TiS2 contact to ML HfS2 / r2SCAN+rVV10 / work per unit area to rigidly separate the interface: 0.245 J/m2 / interfacial separation d_int: 3.27 Å / contact work function: 5.90 eV / VL shift on addition of the two-dimensional layer: -0.0738 eV
Ti3C2Cl2 contact to ML HfS2 / r2SCAN+rVV10 / work per unit area to rigidly separate the interface: 0.244 J/m2 / interfacial separation d_int: 3.32 Å / contact work function: 4.523 eV / VL shift on addition of the two-dimensional layer: 0.614 eV